Simulation summary

r²SCAN+U predicts that DyCrTeO6 (space group P-31c) has a rms displacement along one axis at 298 K (Dy) of 0.066 Å, a rms displacement along one axis at 298 K (Cr) of 0.059 Å, a rms displacement along one axis at 298 K (Te) of 0.053 Å and a rms displacement along one axis at 298 K (O) of 0.075 Å. r2SCAN gives YPd₂Si₂ (space group #139) a rms displacement along one axis at 298 K (Y) of 0.077 Å, a rms displacement along one axis at 298 K (Pd) of 0.079 Å and a rms displacement along one axis at 298 K (Si) of 0.076 Å. r2SCAN predicts that full-Heusler Co₂MnGa has a rms displacement along one axis at 298 K (Co) of 0.064 Å, a rms displacement along one axis at 298 K (Mn) of 0.061 Å and a rms displacement along one axis at 298 K (Ga) of 0.065 Å. r2SCAN gives CoNiSi₄ (space group #166) a rms displacement along one axis at 298 K (Co) of 0.060 Å, a rms displacement along one axis at 298 K (Ni) of 0.064 Å and a rms displacement along one axis at 298 K (Si) of 0.066 Å. r2SCAN predicts that cubic perovskite BaNbO₃ has a rms displacement along one axis at 298 K (Ba) of 0.075 Å, a rms displacement along one axis at 298 K (Nb) of 0.051 Å and a rms displacement along one axis at 298 K (O) of 0.074 Å. r2SCAN gives CuMgRhF₆ (space group #102) a rms displacement along one axis at 298 K (Cu) of 0.105 Å, a rms displacement along one axis at 298 K (Mg) of 0.089 Å, a rms displacement along one axis at 298 K (Rh) of 0.076 Å and a rms displacement along one axis at 298 K (F) of 0.113 Å. r²SCAN+U gives NiCoFeF₆ (space group #102) a rms displacement along one axis at 298 K (Ni) of 0.077 Å, a rms displacement along one axis at 298 K (Co) of 0.079 Å, a rms displacement along one axis at 298 K (Fe) of 0.080 Å and a rms displacement along one axis at 298 K (F) of 0.105 Å.